omega-phase Nb, +1.5% [1-100] uniaxial strain
functional: DFT-HSE06
lowest optical phonon frequency at Γ (imaginary shown as negative): -162.0 cm⁻¹